crystal  space group  method  remark  net moment [μB/formula unit]
NiAlSi  P4/nmm, tetragonal  r²SCAN  -  0.00
BaSc3Ru2Ge  I4/mmm, tetragonal  r²SCAN  -  0.00
MnCd3O4  Pm-3m, cubic  GGA-PBE  not the ground state  4.92
Co2Au3  R-3m, rhombohedral  r²SCAN  another spin order may be lower  4.00
dinickel germanide (Ni2Ge)  C2/c, monoclinic  r²SCAN  -  0.00
Au2SbI  P-1, triclinic  r2SCAN+rVV10  -  0.00
copper(II) tetracyanoborate (CuB2C8N8)  C2/m, monoclinic  r2SCAN+rVV10  the magnetic order is undecided  1.00
CaY2Ag  P4mm  r²SCAN  -  1.82